Calculated properties

When C₂₄H₂₆Cl₂CoN₄O₁₆ [P1̄, triclinic] is calculated with r2SCAN+rVV10, the C24 is -1.2 GPa, the C25 is -3.4 GPa, the C26 is 7.4 GPa, the C34 is -5.3 GPa, the C35 is 2.9 GPa and the C36 is -1.7 GPa. When Cu₂In₂Sn intermetallic [C2/c, monoclinic] is calculated with DFT-r2SCAN, the C11 is 110 GPa, the C12 is 51.9 GPa, the C13 is 54.0 GPa, the C22 is 93.3 GPa, the C23 is 60.0 GPa and the C33 is 105 GPa.